[HISS] Co2Al2Si (P-3m1), +2% uniaxial strain along [0001]: density of states N(E) averaged over approximately EF ± 0.2 eV = 0.380 states/eV per atom, energy relative to the unstrained structure = 3.650 meV per atom, longitudinal stress in uniaxial tension (+) or compression (−) = 5.010 GPa